HSE06 hybrid DFT gives AlAuSe2 [C2, no. 5] a computed Eg (monolayer) of 2.84 eV.

r²SCAN+rVV10 predicts that AgCl6Ir [C2, no. 5] has a computed Eg (monolayer) of 0.33 eV and a computed smallest vertical gap between same-spin bands of the free-standing layer of 0.37 eV.

r²SCAN+rVV10 gives In2Te3 [R-3m, no. 166] a computed Eg (monolayer) of 0.00 eV.

r²SCAN+rVV10 gives NbSeSi [P4/nmm, no. 129] a computed Eg (monolayer) of 0.00 eV.

HSE06 hybrid DFT predicts that HfTe5 [Cm, no. 8] has a computed Eg (monolayer) of 0.76 eV.

HSE06 hybrid DFT gives HgO8PuTe2 [C2/m, no. 12] a computed Eg (monolayer) of 3.13 eV.

HSE06 hybrid DFT gives C32H30Mn2N2O10 [P-1, no. 2] a computed Eg (monolayer) of 2.39 eV.

HSE06 hybrid DFT gives Br7In3Te [Cm, no. 8] a computed Eg (monolayer) of 2.81 eV.

r²SCAN+rVV10 predicts that GaRhCl6 [C2] has a computed Eg (monolayer) of 2.45 eV and a computed minimum vertical band gap of the free-standing layer of 2.46 eV.

r²SCAN+rVV10 gives AsIMgSr [R-3m, no. 166] a computed Eg (monolayer) of 2.17 eV, a computed minimum vertical band gap of the free-standing layer of 2.70 eV and a computed SOC-included band gap Eg of the monolayer of 2.06 eV.